Simulation summary

Calculations on La4SnSb2 (space group I-42d, No. 122) with r²SCAN+rVV10 yield a N(E_F) of 1.09 per eV per atom.
With PBEsol+D3(BJ), we obtain for Cd2InSbO6 (space group R3, No. 146) a formation enthalpy of -1.41 eV per atom.
Calculations on Hf3Zn2Al (space group P4/mmm) with r²SCAN yield a CIE 1976 lightness of 78, an a* (CIELAB colour) of 1, a b* coordinate in CIELAB colour space of 2 and a metric chroma C*_ab of 2.
With LDA, we obtain for Mo4WAl (space group C2/m, No. 12) (+2% biaxial strain in the (001) plane, other dimensions held) a density of states within about 0.2 eV of the Fermi energy of 0.606 states/eV per atom.
Calculations on TlCoFe2Br8 (space group P1, No. 1) with HSE06 yield a calculated minimum direct band gap of 1.61 eV and a calculated E_g^SOC of 1.58 eV.
Calculations on Bi2Ge2Te5 (space group R3m, No. 160) with r²SCAN+rVV10 yield a mean atoms-in-molecules (AIM) charge on Bi of 0.74 e, a mean atoms-in-molecules (AIM) charge on Ge of 0.38 e and a mean atoms-in-molecules (AIM) charge on Te of -0.45 e.
With GGA-PBEsol, we obtain for RhBi2 (space group C2/m) a bulk modulus B of 56 GPa.
Calculations on NiSc6Br10 (space group P-1, No. 2) with r²SCAN+rVV10 yield a K/G of 1.42, a longitudinal speed of sound of 3.69 km/s, a shear wave velocity of 2.22 km/s, an average elastic wave velocity v_m of 2.46 km/s, a T_D of 247 K and a glass limit of κ_lat of 0.52 W/m·K.
With r²SCAN, we obtain for YNbN2 (space group P63/mmc, No. 194) (at 300 K) a grain-interior phonon thermal conductivity parallel to a at 100 nm grain size of 40 W/m·K, a κ_L ∥ b (within one 100 nm grain) of 40 W/m·K and a c-axis κ_ph within one 100 nm crystallite of 20 W/m·K.
Calculations on CuHPO4 (space group R-3, No. 148) with r²SCAN+U yield a net magnetization of 0.05 μB/atom.
With r²SCAN+rVV10, we obtain for Cd4MnTe4Se (space group I-4, No. 82) a distance to the convex hull of 41 meV/atom, an E_coh of 2.71 eV per atom, a theoretical density of 5.58 g/cm³ and a formation enthalpy with spin-orbit coupling of -0.551 eV per atom.
With LDA (VWN), we obtain for WPtNi6 (space group P4/mmm, No. 123) a density of states within about 0.2 eV of the Fermi energy of 0.769 states/eV per atom.
Calculations on Cu2PS4 (space group I-42m) with r²SCAN yield a saturation magnetization of 0.073 T and a spin polarisation at the Fermi level of -64 %.
Calculations on a substitutional vanadium impurity at the Zr site (12-fold site) in Zr5Te4 (space group I4/m, No. 87) (1 in 15) with LDA (remark: doubtful: it includes the strain energy of another functional's geometry) yield a substitution energy E_sub of 1.25 eV.
With r²SCAN+U, we obtain for Ca6PuO8 (space group Fm-3m, No. 225) a formation enthalpy of -3.28 eV per atom.
With optPBE-vdW, we obtain for ordered Mg0.625Zn0.375 (space group Cmmm, No. 65) a calculated E_gap of 0.00 eV.
With r²SCAN, we obtain for Ga2CS (space group I-42d, No. 122) (-2.4% biaxial strain in the (100) plane) a lowest zone-center optical phonon frequency (negative if imaginary) of 117.2 cm⁻¹, an orientationally averaged electronic relative permittivity ε_r,∞ of 7.213 and a long-wavelength index of refraction (isotropic average) of 2.686.
Calculations on a substitutionally disordered alloy of AgGaxIn1−xO2 (x = 0.5) (space group R-3m, No. 166) with HSE06 yield a calculated E_gap of 1.76 eV.
Calculations on Mn3CoNi12 (space group P4/mmm, No. 123) with r²SCAN yield an on-site magnetic moment m_Co of 2.16 Bohr magnetons.
With LDA, we obtain for ordered Sc2Al0.5Ga0.5N (space group P-6m2, No. 187) (on the lattice of Sc4InGaN2) a density of states within about 0.2 eV of the Fermi energy of 0.572 states/eV per atom.
With SG4, we obtain for ordered Ga0.75Al0.25P0.5Sb0.5 (space group R3m, No. 160) a formation enthalpy of -0.14 eV per atom.
Calculations on CrB-type ScSi (at 5 GPa) with r²SCAN yield a longest Sc–neighbour distance in the first coordination sphere of 2.913 Å and a volume strain ε_V of -4.202 %.
With r²SCAN, we obtain for Sr8Pt2In (space group C2/m, No. 12) a reflectivity (450 nm) of 43 %, a reflectivity (550 nm) of 51 %, a reflectivity (633 nm) of 57 % and a reflectivity (650 nm) of 58 %.
Calculations on Mg2Rh3Sb (space group Cmmm) with r²SCAN yield a rhodium 4d density of states at the Fermi energy per eV per rhodium atom of 0.56, an antimony 5s density of states at the Fermi energy per eV per antimony atom of 0.029 and an antimony 5p density of states at the Fermi energy per eV per antimony atom of 0.35.
Calculations on NaCrVO5 (space group C2/c, No. 15) with r²SCAN+U yield a distance to the convex hull of 36 meV/atom and a theoretical density of 3.63 g/cm³.
Calculations on Zr2Pd2AlBi (space group I-42d) with r²SCAN shifted to the HSE06 gap yield a calculated blueshift of the absorption onset from the bandgap of 0.21 eV, a direct absorption onset at α = 10 μm⁻¹ of 1.41 eV, a direct optical absorption coefficient α at λ = 589 nm of 48 per μm and an ideal solar cell efficiency for a 0.5 μm thick absorber with direct absorption only of 19.6 %.
Calculations on YSn5 (space group Pmmn, No. 59) with r²SCAN yield a formation enthalpy of -0.19 eV per atom.
With PBEsol+DMFT, we obtain for Mn2Fe5In (space group I4/mmm, No. 139) a largest lasting magnetic moment of any d shell in the paramagnetic regime of 2.383 Bohr magnetons and a largest instantaneous d-shell moment m_inst of 2.640 Bohr magnetons.
With GGA-PBEsol, we obtain for Hg2BeSTe2 (space group I-4m2) a theoretical density of 7.124 g/cm³, a nearest-neighbor distance averaged over all atoms of 2.518 Å, a lattice parameter a of 4.212 Å, a c-axis lattice parameter of 18.32 Å and a ⟨d_NN⟩ (Be site, 4-fold coordination) of 2.471 Å.
Calculations on a substitutional Sr impurity at the Rb site (Sr_Rb) in RbHfF5 (space group Cmce, No. 64) with r²SCAN with HSE06 band edges (remark: further charges may be stable) yield an emission bandwidth at 300 K for hole capture by a center of charge 0 of 0.78 eV.
Calculations on Hf3Ni4As4(110) (space group Immm, No. 71) (slab: large) with the study of adsorption in BEEF-vdW (on RPBE's structures) yield a standard deviation of the hydrogen adsorption energy over the BEEF-vdW ensemble of 0.23 eV, a standard deviation of the chlorine adsorption energy over the BEEF-vdW ensemble of 0.26 eV and a BEEF-vdW error estimate for the adsorption energy of hydrogen relative to that of chlorine of 0.07 eV.
With r²SCAN+U, we obtain for YCrTiO5 (space group Pbam, No. 55) an effective mass of electrons along the crystallographic b axis of 1.4 m₀, an electron m* (∥ c) of 4.0 m₀ and an a-axis electron effective mass of 5.6 m₀.